Q: What does DFT-r2SCAN give for Ca₂Co₃Ge₄Si (space group Ibam, no. 72)?
A: The unit cell volume is 639.2 Å³ and the number of atoms in the cell is 40.

Task: estimate the DFT-PBEsol result for AgAl₃ (space group I4/mmm, no. 139).
Answer: unit-cell volume 131.6 Å³ and number of formula units Z 2

Task: estimate the DFT-r2SCAN result for HfVCSi (space group R3m, no. 160).
Answer: unit cell volume (hexagonal axes, 12 atoms) 163.3 Å³

Q: What does DFT-r2SCAN give for CaIr₂Ge₂ (space group I4/mmm, no. 139)?
A: The unit cell volume is 179.2 Å³, the number of atoms in the cell is 10 and the volume per atom is 17.92 Å³.